Calculated properties

LaPd2Sn2 (space group C2/m) by vdW-DF-C09 => unit cell volume (10 atoms) 227.8 Å³, volume per atom 22.78 Å³
BaSrCaPbSe$_{4}$ (space group P1, No. 1) by HSE06 hybrid DFT => unit cell volume (Z = 3) 738.1 Å³
Cu2BeSiSe4 (space group I-4) by HSE06 hybrid DFT => conventional cell volume 317.8 Å³, number of formula units Z 2
Li3Ag2FeCl8 (space group P-3m1) by r2SCAN+U => volume of the unit cell (14 atoms) 300.4 Å³, volume per atom 21.46 Å³
PbS2 (space group Pnma) by DFT (PBEsol) => conventional cell volume 312.0 Å³, number of atoms in the cell 12, volume per atom 26.00 Å³
Ga$_{4}$N$_{3}$As (space group Pmm2, No. 25) by MACE-MPA-0 (machine-learned potential) => cell volume (Z = 1) 112.4 Å³
Hg$_{4}$S$_{2}$SeTe (space group Amm2, No. 38) by PET-OMat-S (machine-learned potential) => volume of the conventional unit cell 485.5 Å³, number of formula units Z 2
ordered Ga$_{0.5}$Al$_{0.5}$N (space group P4/mmm, No. 123) by MACE-MPA-0 (machine-learned potential) => unit-cell volume (4 atoms) 36.35 Å³, volume per atom 9.087 Å³
Ba$_{6}$RhPt$_{2}$Ag (space group R3, No. 146) by r2SCAN meta-GGA => unit cell volume (hexagonal axes) 1200 Å³, number of formula units Z 3, volume per atom 40.00 Å³
Cd$_{4}$N$_{6}$ICl (space group C2, No. 5) by r2SCAN meta-GGA => volume of the unit cell 353.8 Å³, number of formula units Z 2, volume per atom 14.74 Å³
InGaS2 (space group P63mc) by r2SCAN meta-GGA => unit cell volume (8 atoms) 199.4 Å³
CaPdZnGa (space group R3m, No. 160) by r2SCAN meta-GGA => cell volume (hexagonal axes) 248.7 Å³, number of formula units Z 3